| crystal | symmetry | theory | remark | result |
|---|---|---|---|---|
| AgMgGaF6 | P-31c, no. 163 | DFT-r2SCAN | - | volume of the unit cell (Z = 2) 241.0 Å³; volume per atom 13.39 Å³ |
| AlBAs2 | I-42d, no. 122 | DFT-r2SCAN | - | unit cell volume 286.7 Å³; number of atoms in the cell 16 |
| Ba2SrZr3O9 | P-3m1, no. 164 | DFT-PBE | - | unit cell volume (15 atoms) 224.8 Å³ |
| La4Ag2O | I4/mmm | DFT-r2SCAN | - | unit cell volume 385.9 Å³; number of atoms in the cell 14 |
| Pb12Ti11TcO36 | P4mm, no. 99 | DFT-r2SCAN | - | unit-cell volume (60 atoms) 774.6 Å³ |
| MgZnIn | F-43m | DFT-HSE06 | - | volume of the conventional unit cell 265.7 Å³; number of atoms in the cell 12; volume per atom 22.14 Å³ |
| CaTe | R-3m, no. 166 | rev-vdW-DF2 | - | unit cell volume (hexagonal axes) 511.9 Å³; number of atoms in the cell 12; volume per atom 42.66 Å³ |
| Ni3In2Se2 | R-3m | GAM | - | unit cell volume (hexagonal axes) 380.9 Å³; number of atoms in the cell 21 |
| CuBO2 | I-42d | DFT-PBEsol | - | volume of the unit cell 127.7 Å³; number of formula units Z 4; volume per atom 7.979 Å³ |
| wurtzite CdTe | - | DFT (LDA) | - | volume of the conventional unit cell (4 atoms) 131.8 Å³; volume per atom 32.95 Å³ |
| KCuAl2Se4 | I-4 | PET-MAD-S 1.6+D3(BJ) (machine-learned potential) | - | unit cell volume 394.3 Å³; number of formula units Z 2 |
| AgAlSnSe4 | I-4, no. 82 | r²SCAN+rVV10 | - | unit cell volume (Z = 2) 373.8 Å³; volume per atom 26.70 Å³ |
| LaCo5P3 | Cmcm | DFT-r2SCAN | - | unit cell volume 471.2 Å³; number of atoms in the cell 36 |
| Ga5P2As2Sb | Imm2, no. 44 | DFT-r2SCAN | - | cell volume V 456.0 Å³; number of formula units Z 2; volume per atom 22.80 Å³ |
| MgSn2GeO4 | Pm, no. 6 | rVV10 | - | unit-cell volume (8 atoms) 140.3 Å³ |
| Ta2BeCo3 | R-3m, no. 166 | MACE-MPA-0 (machine-learned potential) | - | volume of the unit cell (hexagonal axes, Z = 3) 219.6 Å³ |
| B20 CoGe | P213, no. 198 | DFT (LDA) | - | unit cell volume (Z = 4) 92.64 Å³ |
| Zr6Al2GaC3 | C2/m, no. 12 | DFT-HSE06 | - | cell volume 409.1 Å³; number of atoms in the cell 24; volume per atom 17.05 Å³ |
| ordered Mg0.5Cd0.25Zn0.25S | R3m, no. 160 | DFT-r2SCAN | - | cell volume (hexagonal axes, 24 atoms) 430.4 Å³; volume per atom 17.93 Å³ |
| HfV2TiO8 | Pmmm, no. 47 | MACE-MPA-0 (machine-learned potential) | - | unit cell volume 133.1 Å³; number of formula units Z 1 |
| L12 MgAg3 | - | EAM (force field) | - | conventional cell volume 72.68 Å³; number of formula units Z 1; volume per atom 18.17 Å³ |
| SiPSe | C2, no. 5 | rev-vdW-DF2 | - | conventional cell volume (24 atoms) 567.4 Å³ |
| MoMnB2 | I41md, no. 109 | DFT-r2SCAN | - | unit cell volume 153.3 Å³; number of formula units Z 4 |
| MoO3 | C2221, no. 20 | r²SCAN+D4 | - | unit-cell volume (Z = 4) 264.2 Å³ |
| MgScSn2 | P4/mmm, no. 123 | DFT-r2SCAN | - | conventional cell volume 90.73 Å³; number of formula units Z 1 |
| NiTi6N4 | I4/mmm, no. 139 | DFT-r2SCAN | - | cell volume (Z = 2) 240.7 Å³ |
| BaSrAu2 | P4/mmm, no. 123 | DFT-PBEsol | - | volume of the unit cell 112.9 Å³; number of formula units Z 1 |
| TaVMoO8 | P1, no. 1 | r²SCAN+rVV10 | doubtful: the cell isn't fully relaxed | cell volume (11 atoms) 145.4 Å³; volume per atom 13.22 Å³ |
| rock-salt ZrC | Fm-3m | r²SCAN+rVV10 | - | unit cell volume 104.2 Å³; number of atoms in the cell 8 |
| CdIrSi3 | I4mm | PET-MAD-S 1.6 (machine-learned potential) | - | unit-cell volume (10 atoms) 161.7 Å³ |
| Zr3Ti2Sb3As | P63/mcm | DFT-r2SCAN | - | unit-cell volume (18 atoms) 361.6 Å³; volume per atom 20.09 Å³ |
| C8H10ClNO | P-1, no. 2 | r²SCAN+D3(BJ)-ATM | - | unit cell volume (Z = 2) 386.5 Å³; volume per atom 9.202 Å³ |